Calculated properties

Compound, Symmetry, Theory, B_0 [GPa]
Sn5SSe2Te2, R3m, PET-OMAD-S (machine-learned potential), 48
S4Ti5, I4/m, DFT (r2SCAN), 102
Au4Bi2Sr3, C2/m, r²SCAN+rVV10, 53
PS2Y3, Immm, DFT (r2SCAN), 94